## Lu4Zr3O12 (space group P-1, #2)
r²SCAN results
per-axis rms displacement of Lu atoms from equilibrium at 298 K: 0.063 Å
per-axis rms displacement of Zr atoms from equilibrium at 298 K: 0.062 Å
per-axis rms displacement of O atoms from equilibrium at 298 K: 0.077 Å

## NiIn3Sn (space group C2/m)
r²SCAN results
mean atoms-in-molecules (AIM) charge on Ni: -0.62 e
mean atoms-in-molecules (AIM) charge on In: 0.19 e
mean atoms-in-molecules (AIM) charge on Sn: 0.03 e

## Hf4BN3 (space group Pm-3m, #221), isolated Ir solute atom
r²SCAN results
solution energy of Ir: 2.95 eV
solution energy of Ir referenced to its chemical potential at saturation: 4.96 eV
relaxation volume of the Ir solute: 18.4 Å^3

## PoSe2 (space group P-3m1, #164)
HSE06+D3 results
volume per atom: 27 Å3/atom

## BiAm3Sn4O14 (space group R-3m, #166)
r²SCAN results
mean atoms-in-molecules (AIM) charge on Bi: 1.99 e
mean atoms-in-molecules (AIM) charge on Am: 2.11 e
mean atoms-in-molecules (AIM) charge on Sn: 2.57 e
mean atoms-in-molecules (AIM) charge on O: -1.33 e

## Y2BeAlBO7 (space group P21)
r2SCAN with spin–orbit coupling results
valence-band spin splitting Δv: 17 meV
coefficient α of the SOC-induced valence-band spin splitting: 0.14 eV Å
conduction-band spin splitting: 0.00 meV

## antiperovskite La3InN (space group Pm-3m, #221)
r2SCAN+rVV10 results
DOS at the Fermi level: 0.44 per eV per atom

## VS2Br2 (space group P-1, #2)
r2SCAN+rVV10 results
electron effective mass along a direction 20° from [110]: 4.8 m₀
[1−11]-direction electron mass: 9.0 m₀
electron effective mass along a direction 19° from [10−1]: 22 m₀

## Hf3SiO8 (space group I-42m), interstitial O, in the growth that favours it most
r2SCAN with HSE06 band edges results
defect formation energy with EF halfway between the VBM and CBM: 1.99 eV

## SrRhAs2 (space group Cmcm, #63)
r²SCAN results
mean imaginary part of the interband dielectric function from 800 to 2500 nm: 23

## tungsten sulfide selenide (space group P-3m1, #164)
r2SCAN and r2SCAN+rVV10 results
optical dielectric constant: 11.2
ionic permittivity: 0.10
refractive index: 3.35
optical birefringence: 1.311
sub-bandgap reflectance: 0.292
electronic polarizability volume: 10.7 Å³ per formula unit

## a-Ge16Se84
a learned potential results
density ρ: 4.020 g/cm³
number density: 31.053 atoms/nm³
average coordination number Z: 2.322

## beta-Ga2O3 (space group C2/m)
r2SCAN, quasi-harmonic to first order results
direction-averaged linear expansion coefficient αL(300 K) computed with the r2SCAN functional: 5.1 ppm/K
average linear thermal expansion coefficient from 300 to 1000 K calculated with r2SCAN: 6.6 ppm/K
average Grüneisen parameter at 300 K (r2SCAN): 0.95
r2SCAN thermal pressure coefficient at 300 K: 2.74 MPa/K
lab value: linear thermal expansion coefficient 7 10⁻⁶/K

## Pnnm OsP2(101) on Cmcm Sr3Sn2O7(100)
r2SCAN+rVV10 with HSE06 band edges results
hole barrier from OsP2 into Sr3Sn2O7: 3.75 eV
electron barrier from Sr3Sn2O7 into OsP2: 1.00 eV

## Na2NiPdF8 (space group Cmmm, #65)
r2SCAN+U results
mean atoms-in-molecules (AIM) charge on Na: 0.91 e
mean atoms-in-molecules (AIM) charge on Ni: 1.50 e
mean atoms-in-molecules (AIM) charge on Pd: 1.91 e
mean atoms-in-molecules (AIM) charge on F: -0.65 e

## Ba2Si5N8 (space group Pmn2_1, #31), O atom occupying a N lattice site, site 2a at 0 0.8 0.84, in the growth that favours it most
r2SCAN with HSE06 band edges results
defect formation energy with EF halfway between the VBM and CBM: 0.31 eV

## CoNiCu6Al4 (space group C2/m, #12)
GGA-PBEsol results
volume per atom: 12 Å3/atom

## Al2GeO5 (space group C2/c)
r²SCAN results
bulk modulus B0: 236 GPa

## c-BN(001) covered by OsO2
r²SCAN results
interfacial energy: -1.25 J/m²

## Zr4PdSn (space group P4/mcc, #124)
r²SCAN results
hyperbolic spectral bandwidth Δ(ħω): 0.00 eV
mean imaginary part of the interband dielectric function from 800 to 2500 nm: 43

## h-thulium manganite
r2SCAN+U results
remark: 4f levels left out
spontaneous polarisation: 8.2 μC/cm²
switching energy barrier ΔE (upper limit): 30.8 meV/atom
lab value: TmMnO3 (perovskite, Pnma): spontaneous polarisation 0.15 μC/cm² (approximate, E-type antiferromagnetic phase)

## Y2Ru5Al9 (space group I4/mmm)
r²SCAN results
volume per atom: 16 Å3/atom

## Sn2GeS6 (space group R-3, #148)
vdW-DF-C09 results
computed minimum direct energy gap: 1.004 eV

## Zn2SeS (space group P3m1, #156)
r²SCAN results
remark: signs depend on the cell's orientation
ionic contribution to the clamped EO tensor element r33: 0.25 pm/V
ionic contribution to the clamped EO tensor element r13: -0.28 pm/V
ionic contribution to the clamped EO tensor element r51: -0.25 pm/V
ionic contribution to the clamped EO tensor element r22: -0.09 pm/V

## CrMoSe4 (space group P-6m2, #187), at 300 K
r2SCAN+rVV10 results
median phonon mean free path for heat conduction: 100 nm
median group velocity vg of the heat carriers: 2.7 km/s
median relaxation time of heat-carrying phonons: 27 ps

## KAg2Sb2 (space group C2/m, #12)
r2SCAN+rVV10 results
Im ε_inter at ħω = 3 eV: 7.6
Im ε_inter at ħω = 5 eV: 7.2

## Ti2CoRh (space group Fm-3m, #225)
r²SCAN results
net spin moment: 0.4 μB/atom

## CsEuAsS3 (space group P2_1/c, #14)
r2SCAN+rVV10 results
As rms displacement from equilibrium along a, ⟨u_a²⟩^(1/2), at 298 K: 0.143 Å
r.m.s. amplitude of vibration of arsenic parallel to the b axis at 298 K: 0.113 Å
√⟨u_c²⟩ of As at 298 K: 0.118 Å
S rms displacement from equilibrium along a, ⟨u_a²⟩^(1/2), at 298 K: 0.133 Å
r.m.s. amplitude of vibration of sulfur parallel to the b axis at 298 K: 0.147 Å
√⟨u_c²⟩ of S at 298 K: 0.148 Å

## MnInAl2 (space group I4/mmm, #139)
PBEsol+DMFT results
largest long-lived d-shell local moment in the paramagnetic state: 2.140 μ_B
largest equal-time local magnetic moment of any d shell: 2.695 μ_B

## La6PtS5 (space group C2/m)
r2SCAN+rVV10 results
computed Eg (with SOC): 0.00 eV

## SrLaMnTiO6 (space group P1, #1)
r2SCAN+U results
distance to the convex hull: 22 meV/atom
density ρ: 5.84 g/cm³

## Ca4Zn2As2BiSb (space group Cm, #8)
r²SCAN results
mean distance between the zinc site and the 4 closest atoms: 2.708 Å